Crystal & Space group & Method & Result \\
\hline
cubic CrRh$_{6}$ZnC & F$\bar{4}$3m & DFT (PBE) & volume of the unit cell 478.4 Å³; number of atoms in the cell 36 \\
cubic CuAg$_{3}$Br$_{4}$ & P$\bar{4}$3m & DFT (PBE) & volume of the unit cell 233.5 Å³; number of atoms in the cell 8 \\
tetragonal CaCuOTe & P4/nmm & MS-B86bl & volume of the unit cell (8 atoms) 187.3 Å³; volume per atom 23.41 Å³ \\
α-calcium silicon nitride & - & DFT (PBE) & volume of the unit cell (64 atoms) 789.1 Å³ \\
monoclinic TlKIn$_{2}$O$_{2}$ & Cm & optB88-vdW & volume of the unit cell (Z = 2) 275.9 Å³ \\
rhombohedral Sc$_{3}$Pb$_{2}$ & R$\bar{3}$m & DFT (r2SCAN) & volume of the unit cell (hexagonal axes, Z = 6) 804.8 Å³; volume per atom 26.83 Å³ \\
orthorhombic GeTi$_{3}$O$_{8}$ & Cmmm & PET-OMat-S (machine-learned potential) & volume of the unit cell 251.6 Å³; number of formula units Z 2; volume per atom 10.48 Å³ \\
hexagonal HfIrSn & P$\bar{6}$2m & DFT (PBEsol) & volume of the unit cell 167.3 Å³; number of formula units Z 3 \\
Sr2MnHfSe5 & Cmc21 & r2SCAN+rVV10 & volume of the unit cell 929.2 Å³; number of formula units Z 4 \\
orthorhombic lead metasilicate & P2$_{1}$2$_{1}$2$_{1}$ & DFT (r2SCAN) & volume of the unit cell 316.0 Å³; number of atoms in the cell 20; volume per atom 15.80 Å³ \\
ScCr2Co & Pmma & DFT (r2SCAN) & volume of the unit cell (80 atoms) 1144 Å³; volume per atom 14.30 Å³ \\
tetragonal Pd$_{2}$NiGa & P4/mmm & OFR2 & volume of the unit cell 53.24 Å³; number of formula units Z 1 \\
rhombohedral In$_{3}$SnO$_{6}$ & R$\bar{3}$ & DFT (r2SCAN) & volume of the unit cell (hexagonal axes) 810.0 Å³; number of formula units Z 6 \\
monoclinic BaPbLaF$_{7}$ & Cm & DFT (r2SCAN) & volume of the unit cell 326.4 Å³; number of atoms in the cell 20; volume per atom 16.32 Å³ \\
CuGaSi2As4 & Pc & hybrid DFT (HSE06) & volume of the unit cell (Z = 2) 338.9 Å³; volume per atom 21.18 Å³ \\
Ni2NbSi & P63/mmc & DFT (r2SCAN) & volume of the unit cell 102.2 Å³; number of formula units Z 2; volume per atom 12.78 Å³ \\